Ba<sub>3</sub>SrCa<sub>3</sub> (P6/mmm) by r2SCAN -> volume dependence of the magnetic moment, ∂ln m/∂ln V 0.04, bulk modulus under hydrostatic loading 12.0 GPa
BaMoO4 (Pnma) by r2SCAN -> splitting of the top two valence bands 0.00 eV
SrLa<sub>3</sub>Ni<sub>8</sub> (R3m) by r2SCAN -> reflection dip wavelength λ<sub>dip</sub> 570 nm, reflectance at the dip minimum 51 %
Ca2MnPd3Sb4 (P-4m2) by HSE06 -> calculated band gap 0.00 eV
beta-InSe (P6<sub>3</sub>/mmc), +2% uniaxial strain parallel to [1-100] by r2SCAN+D3(BJ)-ATM -> ΔE vs. the undeformed cell 2.195 meV/atom, uniaxial stress σ (positive in tension) 1.176 GPa
Ca<sub>2</sub>Pd<sub>2</sub>Cu (Immm) by HSE06 -> average DOS within approximately ±0.2 eV of the Fermi level 0.267 states/eV per atom
MgAuGe (F-43m) by r2SCAN -> reflection dip wavelength λ<sub>dip</sub> 510 nm, reflectance at the dip minimum 20 %
Mg3MnS4 (P-43m) by r2SCAN -> mean Mn spin moment together with the spin it induces in its surroundings 5 μB